At the SG4 level, KIrTe2 (space group P-3m1) shows a cell volume V of 110.5 Å³ and a number of atoms in the cell of 4. At the MACE-MPA-0 (machine-learned potential) level, C3 Nb3 Si1 V1 (space group #156) shows a cell volume (16 atoms) of 192.6 Å³ and a volume per atom of 12.04 Å³. According to r²SCAN, hexagonal trisodium antimonide has a unit cell volume (8 atoms) of 232.2 Å³. According to rigid-ion Morse (force field), Mg1 O3 Zn2 (space group #186) has a unit cell volume of 141.3 Å³ and a number of atoms in the cell of 12. At the PET-OMat-S (machine-learned potential) level, Nb3Mo2CrC2N4 (space group Cm) shows a unit cell volume (24 atoms) of 255.5 Å³ and a volume per atom of 10.64 Å³. According to HISS+SOC, Mg1 S2 (space group #58) has a cell volume V (6 atoms) of 115.3 Å³. At the PET-MAD-S 1.6 (machine-learned potential) level, Ni1 Ta7 (space group #139) shows a unit cell volume of 273.7 Å³ and a number of atoms in the cell of 16. According to r2SCAN+D3(BJ), Cl7 Rb1 Sc2 (space group #65) has a unit cell volume of 520.5 Å³, a number of atoms in the cell of 20 and a volume per atom of 26.02 Å³. At the r²SCAN level, NbWC2 (space group P-6m2) shows a conventional cell volume (Z = 2) of 87.70 Å³. According to r²SCAN, LaAlBr6 (space group P-1) has a unit cell volume of 625.8 Å³ and a number of formula units Z of 2. At the r²SCAN level, Ga1 Nb5 Ru6 (space group #12) shows a volume of the conventional unit cell (24 atoms) of 369.1 Å³. At the r2SCAN+rVV10 level, Al2 C3 Nb1 (space group #166) shows a unit-cell volume (hexagonal axes, Z = 6) of 407.2 Å³. According to r²SCAN, In3 N5 Y2 (space group #160) has a conventional cell volume (hexagonal axes, 30 atoms) of 466.8 Å³ and a volume per atom of 15.56 Å³. At the r²SCAN level, HfZrCo2B6 (space group C2/m) shows a cell volume V of 368.2 Å³ and a number of atoms in the cell of 40. According to PBE0, Ag1 Ga1 Hg2 Se4 (space group #121) has a cell volume (Z = 2) of 435.3 Å³. According to r2SCAN+rVV10, TlIn2GaTe4 (space group I222) has a unit-cell volume (16 atoms) of 502.2 Å³ and a volume per atom of 31.39 Å³. According to GGA-PBE, B3 N1 P2 (space group #36) has a conventional cell volume of 233.4 Å³ and a number of atoms in the cell of 24. According to GGA-PBEsol, Sn5S3SeTe (space group R3m) has a volume of the unit cell (hexagonal axes) of 766.3 Å³ and a number of formula units Z of 3. At the r²SCAN level, Al3 Hf2 Ta2 (space group #191) shows a unit cell volume (Z = 1) of 124.0 Å³. According to SevenNet-l3i5 (machine-learned potential), L21 CrCo2Si has a unit cell volume of 178.9 Å³ and a number of formula units Z of 4. At the r²SCAN level, As1 O6 Sb1 Sr1 (space group #149) shows a conventional cell volume (9 atoms) of 121.5 Å³. At the BEEF-vdW level, In4 S2 Se1 Te3 (space group #44) shows a unit cell volume of 566.7 Å³, a number of formula units Z of 2 and a volume per atom of 28.33 Å³. According to PET-OMat-S (machine-learned potential), Ca2 Ga3 La1 Pd1 Pt2 (space group #38) has a unit-cell volume of 379.0 Å³, a number of atoms in the cell of 18 and a volume per atom of 21.05 Å³. According to r²SCAN, As2 Hf5 Nb1 Si10 (space group #11) has a unit-cell volume (Z = 2) of 592.2 Å³. According to r²SCAN, C15 HfZn2 has a cell volume (24 atoms) of 385.8 Å³ and a volume per atom of 16.07 Å³. At the r²SCAN level, Nb2CrMo (space group P4/mmm) shows a conventional cell volume (4 atoms) of 63.01 Å³ and a volume per atom of 15.75 Å³. At the r²SCAN level, Co3 Th7 (space group #186) shows a unit cell volume of 505.2 Å³ and a number of formula units Z of 2. According to PET-OMat-S (machine-learned potential), N2 Se1 Ti2 (space group #164) has a unit cell volume of 65.41 Å³ and a number of atoms in the cell of 5. At the GGA-PBE level, hcp elemental silver shows a unit cell volume of 35.71 Å³ and a number of atoms in the cell of 2. According to r2SCAN+rVV10, C24H24MnN6O8S2 (space group #2) has a cell volume V (65 atoms) of 592.8 Å³. At the HSE level, La1 Nb1 O6 Zr1 (space group #163) shows a cell volume V (18 atoms) of 257.7 Å³. At the MACE-MPA-0 (machine-learned potential) level, Au1 Se2 Sr1 (space group #12) (remark: doubtful: the cells may differ in a second way, such as a distortion that only some of them made, so their differences needn't come from the stated change) shows a unit cell volume (8 atoms) of 215.3 Å³ and a volume per atom of 26.91 Å³.